First-principles data

Q: What does r2SCAN shifted to the HSE06 gap give for YRhO3 (Cmcm)?
A: The na(589 nm) is 2.58, the real part of the refractive index for E ∥ b at 589 nm is 2.45 and the refractive index n in the crystallographic c direction at λ = 589 nm is 2.51.

Task: estimate the r2SCAN shifted to the HSE06 gap result for Hf1 O6 Pb2 (P42/mnm, #136).
Answer: refractive index at 589 nm (E ⊥ c) 2.33 and refractive index n in the crystallographic c direction at λ = 589 nm 2.41

Task: estimate the r2SCAN shifted to the HSE06 gap result for SrNb2O6 (strontium metaniobate) (P63/mcm, #193).
Answer: refractive index at 589 nm (E ⊥ c) 2.12 and refractive index n in the crystallographic c direction at λ = 589 nm 1.98

Task: estimate the r2SCAN shifted to the HSE06 gap result for Eu1 Ho2 S4 (Pnma, #62).
Answer: na(589 nm) 2.57, real part of the refractive index for E ∥ b at 589 nm 2.27 and refractive index n in the crystallographic c direction at λ = 589 nm 2.45